DFT results

crystal	space group	method	remark	result
Bi6MoO12	R-3	r2SCAN	-	magnetic moment 0.00 μB per formula unit
NaCuS	P63/mmc	r2SCAN	-	magnetic moment 0.00 μB per formula unit
LaRuF7	P212121	r²SCAN+rVV10	the magnetic order is undecided	net magnetic moment 0.00 μB per formula unit
Ba4 Be4 Ge19	R3c	r2SCAN	-	total moment μ_tot 0.00 μB per formula unit